| formula | symmetry | case | method | result |
|---|---|---|---|---|
| InTe | F4̄3m | - | r²SCAN+rVV10 | plasma energy (minimum over polarisation directions) 3.20 eV; solar absorption efficiency of a flat surface 69 %; −ε_1/ε_2 at 633 nm 0.00; R at 633 nm 23 %; visible light transmission (VLT) at 10 nm film thickness 63 %; polarization-dependent reflectance difference (633 nm) 0 points |
| GaPdY | Pnma | wavelength: 633, thickness: 10 | GGA-PBE | plasma energy (minimum over polarisation directions) 3.03 eV; R at 633 nm 58 %; −ε_1/ε_2 at 633 nm 0.45; lightness L* 75; CIELAB red–green component 5; b* 7 |
| AgSrO2 | Cmcm | - | r²SCAN+rVV10 | plasma energy (minimum over polarisation directions) 0.17 eV; solar absorption efficiency of a flat surface 62 %; −ε_1/ε_2 at 633 nm 0.00; R at 633 nm 43 % |
| LiMg2Pt | Fm-3m | wavelength: 800, thickness: 10 | GGA-PBEsol | plasma energy (minimum over polarisation directions) 6.75 eV; median-to-maximum ratio of the plasma frequencies along the three principal axes 1; R at 800 nm 84 %; −ε_1/ε_2 at 800 nm 1.88; lightness L* 88; CIELAB red–green component -6 |
| CaTaN2 | P63/mmc | - | r²SCAN | plasma energy (minimum over polarisation directions) 3.84 eV; solar absorption efficiency of a flat surface 51 %; visible light transmission (VLT) at 200 nm film thickness 1 %; median-to-maximum ratio of the plasma frequencies along the three principal axes 1 |
| CsP₂Pt₂ | I4/mmm | - | r²SCAN | plasma energy (minimum over polarisation directions) 0.93 eV; solar absorption efficiency of a flat surface 52 %; −ε_1/ε_2 at 633 nm 0.00; R at 633 nm 22 %; daylight transmission through a film of thickness 10 nm 67 % |
| AsBaCdSn | P4/nmm | wavelength: 1550, thickness: 10 | r²SCAN | plasma energy (minimum over polarisation directions) 0.58 eV; median-to-maximum ratio of the plasma frequencies along the three principal axes 1; R at 1550 nm 65 %; −ε_1/ε_2 at 1550 nm 0.95; lightness L* 63; CIELAB red–green component 2 |
| HfIr₂ | P6₃/mmc | wavelength: 450, thickness: 10 | GGA-PBE | plasma energy (minimum over polarisation directions) 2.76 eV; R at 450 nm 62 %; −ε_1/ε_2 at 450 nm 0.32; lightness L* 84; CIELAB red–green component -2; b* 3 |
| Dy₂S₅Sc₂ | C2/m | - | r²SCAN | plasma energy (minimum over polarisation directions) 3.28 eV; solar absorption efficiency of a flat surface 60 %; visible light transmission (VLT) at 200 nm film thickness 17 %; median-to-maximum ratio of the plasma frequencies along the three principal axes 0.76 |
| Mg2Ga2N | P-3m1 | wavelength: 376, thickness: 10 | r²SCAN+rVV10 | plasma energy (minimum over polarisation directions) 3.07 eV; R at 376 nm 64 %; −ε_1/ε_2 at 376 nm 0.04; lightness L* 86; CIELAB red–green component -2; b* 0.00 |
| CuH₃Li₄ | R3̄m | - | r²SCAN | plasma energy (minimum over polarisation directions) 0.97 eV; solar absorption efficiency of a flat surface 54 %; median-to-maximum ratio of the plasma frequencies along the three principal axes 1 |
| Ir₂Tc | Cmcm | wavelength: 633, thickness: 10 | r²SCAN | plasma energy (minimum over polarisation directions) 4.33 eV; median-to-maximum ratio of the plasma frequencies along the three principal axes 0.88; R at 633 nm 62 %; −ε_1/ε_2 at 633 nm 0.00; lightness L* 84; CIELAB red–green component -1 |
| BaZn | Pm-3m | - | r²SCAN | plasma energy (minimum over polarisation directions) 4.95 eV; solar absorption efficiency of a flat surface 35 %; −ε_1/ε_2 at 555 nm 0.51; R at 555 nm 59 %; visible light transmission (VLT) at 10 nm film thickness 32 %; polarization-dependent reflectance difference (555 nm) 0 points |